NdNi4Sn [Cmmm] | DFT-PBEsol | unit-cell volume 181.1 Å³ | number of formula units Z 2
scheelite-type KO4Os | DFT (r2SCAN) | unit-cell volume (Z = 4) 407.3 Å³ | volume per atom 16.97 Å³